Formula, Symmetry, Case, experiment, Method, Remark, Result
C₁₃H₉NSe, P2₁2₁2₁, at 2 GPa, -, MACE-MPA-0+D3(BJ) (machine-learned potential), -, frequency of the lowest Γ-point optical mode (negative values denote imaginary frequencies) 22.68 cm⁻¹
CoNi9Rh2, P4/mmm, -, -, DFT (r2SCAN), -, magnetisation μ_0M 0.95 T; DOS spin polarization at E_F -69 %
CaSiP₂, P4₁2₁2, "(001) face, terminated by 2 P over Ca, from the bulk band edges", -, hybrid DFT (HSE06), -, E_vac − E_VBM 5.57 eV
Cs₂PSe₅, P1̄, -, -, r2SCAN+rVV10, -, elastic constant C11 29.0 GPa; elastic constant C12 6.7 GPa; elastic constant C13 7.2 GPa; elastic constant C22 23.0 GPa; elastic constant C23 11.1 GPa; elastic constant C33 26.3 GPa
La3YCu2O8, P4mm, -, -, DFT (r2SCAN), has imaginary modes, softest phonon mode frequency (negative if unstable) -59 cm⁻¹
scheelite LuNbO4, I41/a, interstitial Nb, -, hybrid DFT (HSE06), -, (5+/4+) CTL above the VBM 2.98 eV; (5+/4+) CTL below the CBM 2.37 eV; (4+/3+) CTL above the VBM 3.14 eV; (4+/3+) CTL below the CBM 2.21 eV; (3+/2+) CTL above the VBM 3.21 eV; (3+/2+) CTL below the CBM 2.14 eV
Zr3MoRu2, P4/mmm, -, -, TM, -, formation energy -0.41 eV/atom
Nb2Ru3Zn, Cmmm, -, -, DFT (r2SCAN), -, N(E_F) 0.23 per eV per atom
PtPdGeSi, Pmn21, -, -, OFR2, -, cell volume per atom 15.5 Å3/atom
Sr₂Nb₂O₇, Cmc2₁, -, band gap = 4.0 eV (layered perovskite), r2SCANh, -, calculated band gap 4.05 eV
In4Ga5, I4/mmm, -, -, DFT (r2SCAN), -, free-carrier plasma energy without interband screening 9.20 eV; lowest principal unscreened plasma frequency 8.99 eV; first (lowest) plasmon energy 12.25 eV; plasmonic quality factor −ε_1/ε_2 at 633 nm 2.4; α_s (opaque sample) 9 %; luminous transmittance of a 10 nm thick film 10 %
MnSnTeO6, P-31c, -, -, r2SCAN+U, -, paramagnetic Curie temperature θ_p -24 K